cubic BaCaAgBi (space group F-43m, #216)
functional: r²SCAN+rVV10
electron DOS effective mass: 0.97 m_e
conduction band effective density of states Nc at 300 K: 2.4e+19 cm⁻³
energy difference between the first and second conduction bands: 0.82 eV
hole effective mass: 0.27 m_e
effective hole mass for density of states calculations: 1.4 m_e
effective valence band density of states (300 K): 4.3e+19 cm⁻³

Mn2MoAl (space group Fm-3m)
functional: r2SCAN meta-GGA
G: 70.1 GPa
modulus of elasticity in tension: 179 GPa
lateral contraction ratio ν: 0.27
ρ_calc: 6.68 g/cm^3
incompressibility K: 132 GPa
universal anisotropy index (5G_V/GR + KV/KR − 6): 2.2

orthorhombic InGaAsSb (space group Pmm2, #25), -4.5% [100] uniaxial strain, lateral dimensions fixed
functional: DFT (PBEsol)
strain energy Es: 17.07 meV per atom
uniaxial stress (+ tensile, − compressive): -4.359 GPa

orthorhombic TiSnO4 (space group Cmmm, #65)
functional: r2SCAN meta-GGA
isotropic average of the electronic dielectric tensor: 5.24

tetragonal LaOCl(001) on top of tetragonal PdS(001)
functional: r²SCAN+rVV10
work of separation per unit area: 0.39 J/m²
shortest nearest-neighbor distance across the interface: 2.56 Å
potential step due to the interface dipole: -0.66 eV

trigonal TiAt2 (space group P-3m1, #164), at a temperature of 300 K
functional: r²SCAN+rVV10
phonon thermal conductivity (κph): 3.0 W/m·K
lattice contribution to thermal conductivity in the isotopically pure limit: 3.0 W/m·K
phonon thermal conductivity for a grain size of 100 nm: 2.3 W/m·K
phonon thermal diffusivity: 2.7 mm²/s
ρc_v: 1.12 MJ/(m³ K)
anharmonic linewidth/frequency (heat-capacity-weighted, %): 1.0

hexagonal CaLa4Si3O13 (space group P6_3, #173), at a temperature of 600 K
functional: r2SCAN meta-GGA
phonon thermal conductivity (κph): 1.3 W/m·K
lattice contribution to thermal conductivity in the isotopically pure limit: 1.3 W/m·K
phonon thermal conductivity for a grain size of 100 nm: 1.2 W/m·K
phonon thermal diffusivity: 0.49 mm²/s
ρc_v: 2.73 MJ/(m³ K)
anharmonic linewidth/frequency (heat-capacity-weighted, %): 5.9

tetragonal KNa2CrO4(100) surface (space group I-42m, #121), t_film = 11.5 Å
functional: HISS
surface electron affinity χ: 3.4 eV

trigonal PbSn2Te3 (space group P-3m1, #164)
functional: r2SCAN meta-GGA
remark: without LO-TO splitting
highest phonon wavenumber at q = 0 (without LO–TO splitting): 131 cm-1

rhombohedral ordered Ge1.5Si1.5N4 (space group R3, #146), ε_biax = +0.75% in the (0001) plane
functional: evGW0@r²SCAN
theoretical min. direct gap: 5.044 eV

orthorhombic CuGeIrS4 (space group Imma, #74)
functional: r2SCAN meta-GGA
elastic stiffness constant C11: 182 GPa
elastic stiffness constant C12: 57.9 GPa
elastic stiffness constant C13: 73.1 GPa
elastic stiffness constant C22: 206 GPa
elastic stiffness constant C23: 76.8 GPa
elastic stiffness constant C33: 167 GPa

TiW3 (space group Immm), on the lattice of TiCr3
functional: SevenNet-0 (machine-learned potential)
remark: doubtful: it relaxed to a cell whose proportions differ from the given one's by over 8%
lowest zone-center optical phonon frequency (negative if imaginary): 96.17 cm-1

SrTaNbIr2 (space group I-4m2)
functional: r2SCAN meta-GGA
elastic stiffness constant C11: 248 GPa
elastic stiffness constant C12: 119 GPa
elastic stiffness constant C13: 97.8 GPa
elastic stiffness constant C33: 177 GPa
elastic stiffness constant C44: 51.2 GPa
elastic stiffness constant C66: 74.8 GPa

triclinic C7H9ClN4O2 (space group P-1, #2)
functional: HSE06 hybrid DFT
theoretical E_gap: 3.1 eV

cubic WBe22 (space group Fd-3m, #227)
functional: r2SCAN meta-GGA
E_form: 0.0 eV/atom

rhombohedral Fe6Ga (space group R-3m, #166)
functional: r2SCAN meta-GGA
E_form: -0.1 eV/atom

Ta3WS8 (space group Ama2)
functional: r²SCAN+rVV10
E_form: -1.1 eV/atom

orthorhombic boron thiophosphate (space group I222, #23), As atom occupying a S lattice site (As(S))
functional: r²SCAN+rVV10 with HSE06 band edges
(+1/0) CTL above the VBM: 0.78 eV
(+1/0) CTL below the CBM: 2.31 eV
(0/-1) CTL above the VBM: 2.14 eV
(0/-1) CTL below the CBM: 0.95 eV

R-3m NaScO2(10-14) on C2/m Zn2V2O7(021)
functional: r²SCAN+rVV10
work of separation per unit area: 0.67 J/m²
shortest nearest-neighbor distance across the interface: 1.93 Å
potential step due to the interface dipole: -1.53 eV

monoclinic ZnSnSbAs (space group Cc, #9), conduction electrons
functional: r²SCAN+SOC
remark: The undoped crystal's own electrons and holes change the coefficient by 10 μV/K or more up to 10¹⁸ per cm³ at 600 K and up to 10¹⁹ at 900 K, and the second set's often at heavier doping and lower temperature too. Those values hang on the gap, and on giving electrons and holes the same relaxation time. r2SCAN usually makes a gap too narrow. HSE06 gives these bands a gap of 0.45 eV
Seebeck coefficient S at T = 300 K and doping concentration 1e+18 cm⁻³: -84 μV K⁻¹
Seebeck coefficient S at T = 300 K and doping concentration 1e+19 cm⁻³: -82 μV K⁻¹
Seebeck coefficient S at T = 300 K and doping concentration 1e+20 cm⁻³: -69 μV K⁻¹

tetragonal ordered Mg0.75Zn0.25Se (space group I-42m, #121)
functional: r²SCAN, harmonic
upper limit of the r2SCAN phonon spectrum: 339 cm-1
lowest r2SCAN vibrational frequency among modes that double the unit cell (negative for an imaginary mode): 54 cm-1
upper bound of the lowest-frequency phonon gap divided by its lower bound (r²SCAN calculation, 1 without a gap): 1.063

hexagonal Cu7P12S9Cl7 (space group P6_3mc, #186)
functional: r²SCAN shifted to the HSE06 gap
static refractive index n(0): 2.43
electronic part of the relative permittivity (εel): 5.91
real part of the complex refractive index at 589 nm: 2.60
optical anisotropy Δn in the long-wavelength limit: 0.190
Δn at 589 nm: 0.263
Abbe number: 10

tetragonal RbNiPS4 (space group I4/mcm, #140)
functional: HSE06 hybrid DFT
theoretical E_gap: 2.9 eV

LiMgTeI (space group R3m)
functional: DD-RSH-CAM
theoretical min. direct gap: 4.322 eV

tetragonal Ta2Se(001) on top of wurtz-stannite AgCd2GaS4(100)
functional: r²SCAN+rVV10 with HSE06 band edges
remark: this method failed a lab check: a barrier's change between two metals on one substrate
n-type Schottky barrier height: -0.02 eV
p-type Schottky barrier height: 2.24 eV

InS, sheet
functional: r2SCAN meta-GGA
remark: without LO-TO splitting
highest phonon wavenumber at q = 0 (without LO–TO splitting): 292 cm-1

monoclinic PrY3S6 (space group P2_1/m, #11)
functional: r²SCAN shifted to the HSE06 gap
static refractive index n(0): 2.48
electronic part of the relative permittivity (εel): 6.13
real part of the complex refractive index at 589 nm: 2.64
optical anisotropy Δn in the long-wavelength limit: 0.023
Δn at 589 nm: 0.034
direct absorption onset at α = 1 μm⁻¹: 2.52 eV

hexagonal Y2Ni3Ga (space group P6_3/mmc, #194)
functional: r2SCAN meta-GGA
G: 55.6 GPa
modulus of elasticity in tension: 144 GPa
lateral contraction ratio ν: 0.29
ρ_calc: 7.33 g/cm^3
incompressibility K: 116 GPa
universal anisotropy index (5G_V/GR + KV/KR − 6): 0.48

NiMn3O8 (space group R-3m)
functional: r²SCAN+SOC
orbital contribution to the Mn magnetic moment with spins oriented along the a axis: -0.013 Bohr magnetons

Nb3Pt/4H-SiC(000-1) interface
functional: r2SCAN meta-GGA
interface energy: 1.58 J/m²

cubic Rb2NaMoF6 (space group Fm-3m, #225)
functional: r²SCAN+U
average on-site force constant of Rb: 34 N/m
average on-site force constant of Na: 74 N/m
average on-site force constant of Mo: 466 N/m
average on-site force constant of F: 98 N/m

PbSb2O6-type CaSb2O6 (space group P-31m), at 300 K
functional: r2SCAN meta-GGA
phonon frequency at 50% of cumulative κ_lat (grain size 100 nm): 106 cm-1
phonon frequency at 90% of cumulative κ_lat (grain size 100 nm): 289 cm-1